## Sn7As6Te (space group R-3), spin-orbit: if heavy
Eliashberg theory (on r2SCAN's linear response, with PBEsol's spin-orbit correction) results
coherence length without defects in r2SCAN, with any correction for spin-orbit coupling: 218 nm
spread of the superconducting gap over the Fermi surface in r2SCAN, with any correction for spin-orbit coupling: 24 %
product of λ and the phonons' mean square energy in r2SCAN, with any correction for spin-orbit coupling: 123 meV²